Computed values

Task: estimate the r2SCAN with HSE06 band edges result for N_O in beta-platinum dioxide in Pnnm.
Answer: transition level above valence band (+1/0) 0.77 eV, transition level below conduction band (+1/0) 1.27 eV, transition level above valence band (0/-1) 1.94 eV and transition level below conduction band (0/-1) 0.10 eV

Q: What does r²SCAN give for monoclinic Li2EuGeSe2S2 in C2?
A: The formation energy is -1.34 eV per atom.

Task: estimate the r2SCAN+U result for Tl2PuF6 in Immm.
Answer: calculated least direct gap 2.00 eV and calculated band gap with spin-orbit coupling 1.77 eV

Task: estimate the r²SCAN result for orthorhombic titanium ruthenium oxide (TiRuO4) in Cmmm.
Answer: largest atomic moment 1.05 μB, magnetisation 0.00 T, size of the spin polarisation at Fermi level 0.00 % and lead of parallel spins over the best other order -84 meV per magnetic atom

Task: estimate the r²SCAN result for CuS2 in Pa-3.
Answer: elastic constant (C11) 120 GPa, elastic constant (C12) 70.0 GPa and elastic constant (C44) 47.8 GPa

Q: What does r2SCAN+rVV10 give for Ba2(PO4)I in Pbca?
A: The density is 4.63 g/cm³, the energy above competing phases is -9 meV/atom and the cohesive energy is 5.60 eV/atom.

Q: What does r2SCAN and HSE06 give for monoclinic silver iridium fluoride (AgIrF5) in C2/c?
A: The strongest infrared line is 553 cm-1, the strongest infrared line's intensity is 492 km/mol, the total infrared intensity is 1573 km/mol and the highest polar longitudinal frequency is 633 cm-1.

Q: What does r²SCAN give for tetragonal Sc5Ag4Au intermetallic in P4/mmm?
A: The volume is 19.8 Å³ per atom.